Calculated properties

P1 Sb3 Ti1 (space group Pm) / SevenNet-0 (machine-learned potential) / cell volume (5 atoms) 117.9 Å³
C2 Ge1 Sn3 (space group P3m1) / PBEsol / unit cell volume 117.0 Å³ / number of formula units Z 1 / volume per atom 19.49 Å³
C1 Ga16 N14 O1 (space group P-4m2) / r2SCANh / unit cell volume 364.8 Å³ / number of formula units Z 1
copper tantalum selenide (Cu3TaSe4) (space group P-43m) / PET-OMAD-S (machine-learned potential) / unit cell volume (8 atoms) 169.6 Å³ / volume per atom 21.20 Å³
Bi3 Ca8 O2 P1 (space group Amm2) / HSE06 / unit cell volume 716.3 Å³ / number of atoms in the cell 28
Cr5Ge (space group P-3m1) / r2SCAN / unit-cell volume 156.8 Å³ / number of formula units Z 2 / volume per atom 13.07 Å³
Al1 C3 N1 Si3 (space group P3m1) / r2SCAN / unit cell volume 82.88 Å³ / number of atoms in the cell 8
orthorhombic perovskite NaZnF3 / CHGNet 0.3.0 (machine-learned potential) / unit-cell volume (20 atoms) 244.9 Å³
zirconium sulfide (ZrS2) (space group P-3m1) / LDA / cell volume (Z = 1) 62.18 Å³
Ge1 Si1 Sn1 (space group Cm) / optB88-vdW / unit cell volume (24 atoms) 643.2 Å³ / volume per atom 26.80 Å³
Al2 B2 Na2 O7 (space group C2) / r2SCAN / volume of the conventional unit cell (26 atoms) 307.3 Å³
Zr3GeO8 (space group Cm) / PBEsol / unit-cell volume (Z = 2) 319.9 Å³
Ba3 O1 Te1 (space group Pnma) / r2SCAN+rVV10 / unit cell volume (Z = 4) 667.4 Å³ / volume per atom 33.37 Å³
niobium oxide (NbO2) (space group Pbca) / r2SCAN / cell volume V 258.5 Å³ / number of formula units Z 8
intermetallic Li2IrIn (space group F-43m) / PBE / unit cell volume 251.7 Å³ / number of atoms in the cell 16 / volume per atom 15.73 Å³
zirconium nitride (ZrN) (space group P-62m) / r2SCAN / volume of the conventional unit cell 79.09 Å³ / number of formula units Z 3
Cd4 S1 Se2 Te1 (space group I-42m) / HSE06 / volume of the conventional unit cell 472.1 Å³ / number of formula units Z 2
intermetallic Pt2CuIn (space group I4/mmm) / PBEsol / unit cell volume (8 atoms) 121.3 Å³
Ta2NbGe2 (space group P4/mbm) / MACE-MPA-0 (machine-learned potential) / volume of the conventional unit cell 163.5 Å³ / number of formula units Z 2
barium calcium gallium oxide (Ba5CaGa2O2) (space group I4/mmm) / SevenNet-l3i5 (machine-learned potential) / unit cell volume 632.2 Å³ / number of formula units Z 2
intermetallic WFe4 (space group I4/m) / PBEsol (remark: doubtful) / cell volume (10 atoms) 110.8 Å³
HfZrMn4 (space group F-43m) / PET-OMat-S (machine-learned potential) / volume of the unit cell (24 atoms) 342.4 Å³
delta′-LiAl3 (space group Pm-3m) / r2SCAN / cell volume 64.04 Å³ / number of formula units Z 1
lithium mercury telluride (Li2Hg2Te3) (space group R-3m) / optB86b-vdW / unit-cell volume (hexagonal axes, Z = 3) 640.9 Å³ / volume per atom 30.52 Å³
intermetallic InZn2 (space group C2/m) / rMS-RPBEl / unit-cell volume 110.0 Å³ / number of atoms in the cell 6 / volume per atom 18.34 Å³
intermetallic TiW (space group Cmmm) / SevenNet-l3i5 (machine-learned potential) / volume of the unit cell (Z = 2) 64.87 Å³
Ba2 Ir1 O8 Rh1 Sr2 (space group Amm2) / PBE (remark: doubtful) / volume of the unit cell 419.1 Å³ / number of atoms in the cell 28 / volume per atom 14.97 Å³
BaTaF7 (space group Pa-3) / r2SCAN / conventional cell volume (Z = 8) 972.7 Å³
lithium calcium gallium nitride (LiCaGaN2) (space group P2_1/c) / PET-OMat-S (machine-learned potential) / unit cell volume 240.8 Å³ / number of atoms in the cell 20 / volume per atom 12.04 Å³
niobium tantalum germanide (NbTaGe) (space group I4/mmm) / MACE-MPA-0 (machine-learned potential) / cell volume V 208.9 Å³ / number of formula units Z 4
magnesium aluminum boride (Mg3AlB8) (space group P6/mmm) / r2SCAN / volume of the unit cell (12 atoms) 110.4 Å³ / volume per atom 9.204 Å³
Hg3 Pb1 S2 Te2 (space group R3m) / HISS / cell volume V (hexagonal axes) 768.9 Å³ / number of atoms in the cell 24